Computed values

* Zn5Ga16Ge3As24 (space group P2), (100) face: DFT (r2SCAN) surface energy per unit area 0.71 J/m²